Calculated properties

r2SCAN predicts that the Zr₃Pd₂PtIn₃(112̄1) surface (#189) (terminated by 2 Pd, with 2 Zr beneath) has an E_vac − E_F of 4.0 eV.
r2SCAN gives the (110) surface of CoGaSn (F-43m) (no spin) an E_vac − E_F of 4.5 eV.
r2SCAN predicts that the B2 IrAl(211) surface has an E_vac − E_F of 4.9 eV.
r2SCAN predicts that the (10-10) surface of Cr2AlC MAX phase (P63/mmc) (ending in Al (out of Cr2Al) over 2 Cr (out of Cr2Al), 2 C, Cr2Al, Cr2Al and 2 C) has an E_vac − E_F of 4.5 eV.
r2SCAN gives the Cu₂NiSi(101) surface (#64) (without spin polarization) an E_vac − E_F of 4.8 eV.
r2SCAN gives the Ba₄PdCuZn₂(112̄0) surface (#187) (d_slab = 6.7 Å) an E_vac − E_F of 2.5 eV.
r2SCAN gives the (0001) surface of RbY3S4 (P63/mmc) an E_vac − E_F of 2.0 eV.
r2SCAN predicts that a (110) thin film of WIr₂Ga (thickness ≈ 10 Å) has an E_vac − E_F of 4.8 eV.